Computed values

1. MoCuAl4 [I4/mmm]: SCAN unit cell volume 207.8 Å³, number of atoms in the cell 12
2. BaTa4O11 [P6322]: r²SCANh unit cell volume (32 atoms) 427.5 Å³, volume per atom 13.36 Å³
3. SrCa2Pt2 [P4/mbm]: r²SCAN unit cell volume (10 atoms) 258.0 Å³
4. ZrV2Ga4 [I4/mmm]: SG4 unit cell volume 210.6 Å³, number of atoms in the cell 14
5. face-centered cubic Pb: PBE unit cell volume (4 atoms) 127.1 Å³
6. Gd2Ru3Os2Ga9 [I4mm]: r²SCAN unit cell volume (Z = 2) 508.2 Å³, volume per atom 15.88 Å³
7. Cs2ZnSi2P4 [C222]: r²SCAN+rVV10 unit cell volume (Z = 2) 434.2 Å³
8. VNbCSi [R3m]: optB88-vdW unit cell volume (hexagonal axes, 12 atoms) 157.8 Å³
9. SrNiGa6 [P4/mmm]: LDA unit cell volume (8 atoms) 140.2 Å³
10. ThPS [P4/nmm]: r²SCAN unit cell volume (Z = 2) 129.8 Å³, volume per atom 21.63 Å³
11. HfTi2O6 [P42/mnm]: HSE06 unit cell volume (Z = 2) 198.5 Å³
12. Sc3CrC4 [P63/mmc]: r²SCAN unit cell volume 187.2 Å³, number of atoms in the cell 16, volume per atom 11.70 Å³